First-principles data

* orthorhombic La2AuSi (Pmmm): HSE06 hybrid DFT wavenumber of the lowest-lying optical phonon at the Brillouin zone centre (negative if imaginary) 47.89 1/cm
* monoclinic In2GaAlP4 (Pm), -2% uniaxial strain along [010]: r2SCAN meta-GGA wavenumber of the lowest-lying optical phonon at the Brillouin zone centre (negative if imaginary) 55.29 1/cm
* cubic Ni2SnO4 (Fd-3m): SevenNet-l3i5 (machine-learned potential) (remark: not the ground state) wavenumber of the lowest-lying optical phonon at the Brillouin zone centre (negative if imaginary) 120.8 1/cm
* monoclinic ZnSc2GeN4 (Pm): DFT (PBEsol) wavenumber of the lowest-lying optical phonon at the Brillouin zone centre (negative if imaginary) 114.3 1/cm
* monoclinic Tl2BaSn2Te4 (C2/m), +1.5% uniaxial strain along [010]: DFT (PBEsol) wavenumber of the lowest-lying optical phonon at the Brillouin zone centre (negative if imaginary) 21.92 1/cm
* tetragonal Ti3CuZn2 (P4/mmm): HSE06 hybrid DFT wavenumber of the lowest-lying optical phonon at the Brillouin zone centre (negative if imaginary) 103.2 1/cm
* rhombohedral LuNiCuZn (R3m): DFT (PBEsol) wavenumber of the lowest-lying optical phonon at the Brillouin zone centre (negative if imaginary) 92.63 1/cm, phonon-limited in-plane resistivity ρab at 300 K 9.721 micro-ohm cm, phonon contribution to the c-axis resistivity at 300 K 23.35 micro-ohm cm, λep 0.391, electron mean free path at 300 K 8.021 nm
* hexagonal VZr2 (P6/mmm): DFT (PBEsol) wavenumber of the lowest-lying optical phonon at the Brillouin zone centre (negative if imaginary) 20.42 1/cm
* tetragonal Zr8In4Cd3Ga (I4/mmm): PET-OMat-S (machine-learned potential) wavenumber of the lowest-lying optical phonon at the Brillouin zone centre (negative if imaginary) 84.40 1/cm
* L12 CrPt3 (Pm-3m): DFT (PBEsol) wavenumber of the lowest-lying optical phonon at the Brillouin zone centre (negative if imaginary) 124.4 1/cm
* CaBi2S3O (Cm): DFT-LDA wavenumber of the lowest-lying optical phonon at the Brillouin zone centre (negative if imaginary) 45.65 1/cm
* trigonal HgMg3Se3Te (P3m1), +2.4% biaxial strain in the (11-20) plane, other dimensions held: DFT (PBEsol) wavenumber of the lowest-lying optical phonon at the Brillouin zone centre (negative if imaginary) 25.14 1/cm
* Sr2SbBr (R-3m): r2SCAN meta-GGA wavenumber of the lowest-lying optical phonon at the Brillouin zone centre (negative if imaginary) 54.82 1/cm, directionally averaged lattice thermal conductivity κL at 300 K 0.719 W/m-K, κ_lat ⊥ c at 300 K 0.782 W/m-K, c-axis component of the lattice thermal conductivity tensor at 300 K 0.594 W/m-K, average lattice thermal conductivity of the isotopically pure crystal at 300 K 0.721 W/m-K
* rhombohedral Lu2N (R-3m): r2SCAN meta-GGA wavenumber of the lowest-lying optical phonon at the Brillouin zone centre (negative if imaginary) 104.3 1/cm, phonon-limited in-plane resistivity ρab at 300 K 28.57 micro-ohm cm, phonon contribution to the c-axis resistivity at 300 K 82.74 micro-ohm cm, λep 0.466, electron mean free path at 300 K 4.175 nm
* L12 PtCo3: DFT (PBEsol) wavenumber of the lowest-lying optical phonon at the Brillouin zone centre (negative if imaginary) 117.6 1/cm
* tetragonal LiAg2SbS4 (I-4), +1% uniaxial strain along [110]: DFT (PBEsol) wavenumber of the lowest-lying optical phonon at the Brillouin zone centre (negative if imaginary) 26.76 1/cm
* hexagonal ScZrN (P-6m2): PET-OMAD-S (machine-learned potential) wavenumber of the lowest-lying optical phonon at the Brillouin zone centre (negative if imaginary) 49.79 1/cm
* trigonal BaSrCu2P2 (P-3m1): PET-OMAD-S (machine-learned potential) wavenumber of the lowest-lying optical phonon at the Brillouin zone centre (negative if imaginary) 82.68 1/cm
* cubic CaCu4Sn (F-43m): r2SCAN meta-GGA wavenumber of the lowest-lying optical phonon at the Brillouin zone centre (negative if imaginary) 102.5 1/cm
* hexagonal YCuGe (P63mc): r2SCAN meta-GGA (remark: doubtful) wavenumber of the lowest-lying optical phonon at the Brillouin zone centre (negative if imaginary) 30.12 1/cm
* tetragonal LiCu2BiS4 (I-42m), -0.75% biaxial strain in the (001) plane: DFT (PBEsol) wavenumber of the lowest-lying optical phonon at the Brillouin zone centre (negative if imaginary) 66.89 1/cm
* Zr6WPt (I4/mmm), -0.8% uniaxial strain along [110]: r2SCAN meta-GGA wavenumber of the lowest-lying optical phonon at the Brillouin zone centre (negative if imaginary) 98.72 1/cm
* ZnSiN2 (I-42d): WC wavenumber of the lowest-lying optical phonon at the Brillouin zone centre (negative if imaginary) 194.4 1/cm
* orthorhombic Be4ZrTi (Immm), +1% biaxial strain in the (001) plane, other dimensions held: PET-MAD-S 1.6 (machine-learned potential) wavenumber of the lowest-lying optical phonon at the Brillouin zone centre (negative if imaginary) -48.41 1/cm